Calculated properties

We ran HSE06 on the (110) surface of MoAs2 (space group Cmc21) (9.3 Å film) and found that its workfunction is 4.9 eV.